When Li on Cd's site in Cd2ZnTe3 in Cc is calculated with a hydrogen-like model (on r²SCAN+rVV10's band mass) (remark: a hydrogen-like estimate), the defect's acceptor level, above the valence-band top is 0.05 eV and the defect's deepest level, from the nearer band edge is 0.05 eV.
When Na on Cd's site in Cd7ZnTe8 in F-43m is calculated with a hydrogen-like model (on r²SCAN+rVV10's band mass) (remark: a hydrogen-like estimate), the defect's acceptor level, above the valence-band top is 0.08 eV and the defect's deepest level, from the nearer band edge is 0.08 eV.
When Zr on the Ta site in tantalum pentoxide in C2/m, #12 is calculated with r²SCAN, against HSE06's band edges, the defect's acceptor level, above the valence-band top is 0.77 eV and the defect's deepest level, from the nearer band edge is 0.77 eV.
We ran r²SCAN, against HSE06's band edges on As on the Se site in ordered Al2CSe0.5S0.5 in I-4, #82 and found that its defect's acceptor level, above the valence-band top is 0.89 eV, its defect's deepest level, from the nearer band edge is 0.89 eV, its peak of the defect's emission is 1.14 eV and its defect's classical barrier to capture is 1.24 eV.
When Hg on Al's site in Al17O21N3 in P1 is calculated with r²SCAN, against HSE06's band edges, the defect's acceptor level, above the valence-band top is 1.63 eV, the defect's deepest level, from the nearer band edge is 1.63 eV, the peak of the defect's emission is 3.00 eV and the defect's classical barrier to capture is 1.81 eV.
We ran r²SCAN, against HSE06's band edges on As on the S site in ordered AgGaSe0.5S1.5 in C2, #5 and found that its defect's acceptor level, above the valence-band top is 1.16 eV and its defect's deepest level, from the nearer band edge is 0.87 eV.
When Ta on the Mo site in AgMoO6P in P21/c, #14 is calculated with r²SCAN, against HSE06's band edges, the defect's acceptor level, above the valence-band top is 1.30 eV, the defect's deepest level, from the nearer band edge is 1.30 eV, the peak of the defect's emission is 1.24 eV and the defect's classical barrier to capture is 0.47 eV.